{"compound": "LiSi7B6", "space_group": "Cmce, #64", "method": "r2SCAN meta-GGA", "reflectance at 58.4 nm by TDDFT [%]": 8.4, "reflectance at 30.4 nm by TDDFT [%]": 0.30, "depth of absorption at 58.4 nm by TDDFT [nm]": 28.8, "depth of absorption at 30.4 nm by TDDFT [nm]": 152.1}